DFT results

According to rVV10, Ta2WVS8 (Pmm2) (remark: another spin order may be lower) has a total spin moment per formula unit of 1.76 μB.